Calculated properties

We ran r2SCAN meta-GGA on NiRhO2 (R-3m) and found that its Curie point is 626 K, its T_ord (mean field) is 827 K and its magnon energy bandwidth is 621 meV.
When a Cd atom occupying an Ag lattice site in AgAlSe2 (P-4m2) (1 in 8) is calculated with r2SCAN meta-GGA, the substitutional energy is 0.72 eV.
We ran r2SCAN meta-GGA on CaGaSn (P3m1) and found that its ε_2^inter(0.5 eV) is 0.14, its ε_2^inter(0.75 eV) is 2.4, its ε_2^inter(1 eV) is 4.2, its ε_2^inter(1.25 eV) is 10, its ε_2^inter(1.5 eV) is 19 and its ε_2^inter(2 eV) is 16.
When B3AsO6 (Cc) is calculated with r2SCAN meta-GGA, the K_0 is 12 GPa.
We ran r2SCAN meta-GGA on KBi2CuS4 (Cmc21) and found that its average phonon frequency of the K atoms is 104 1/cm, its average phonon frequency of the Bi atoms is 73 1/cm, its average phonon frequency of the Cu atoms is 98 1/cm and its average phonon frequency of the S atoms is 195 1/cm.
When LaPtSbO6 (P312) is calculated with r2SCAN meta-GGA, the maximum Pockels coefficient r_max is 1.03 pm/V, the largest EO figure of merit n³r is 10.6 pm/V and the max. EO figure of merit n³r/ε_r (ε_r parallel to the field) is 0.77 pm/V.
We ran HSE06 hybrid DFT on Sr2PdTiO6 (P21/c) and found that its calculated E_g is 2.36 eV.
When PtIBr3 (Cc) is calculated with r2SCAN+rVV10, the cell volume per atom is 29.7 Å^3/atom.